| Formula | Symmetry | Case | Method | Result |
|---|---|---|---|---|
| AlZn₂Mg₅Ca₂ | P4/mbm | - | r2SCAN | Zn 3d electron count per atom (filled states) 10; occupied Zn 3d band center relative to the Fermi level -7.52 eV; Al 3p electron count per atom (filled states) 3.4; occupied Al 3p band center relative to the Fermi level -2.00 eV |
| Pd₈La₃Ca | R3m | - | r2SCAN | resistivity × MFP, worst axis 22.7 ×10⁻¹⁶ Ω m² |
| ordered Mg₀.₂Zn₀.₈O | P3m1 | at a temperature of 300 K | r2SCAN | upper cut-off frequency enclosing 50% of the integrated spectral thermal conductivity κ(ω) for 100 nm grains 114 cm^-1; upper cut-off frequency enclosing 90% of the integrated spectral thermal conductivity κ(ω) for 100 nm grains 259 cm^-1 |
| CdMg₂TeSe₂ | Cmc2₁ | - | r2SCAN+rVV10 shifted to the HSE06 gap | index of refraction along a at a wavelength of 589 nm 2.43; refractive index nb at 589 nm 2.43; refractive index n in the crystallographic c direction at λ = 589 nm 2.45 |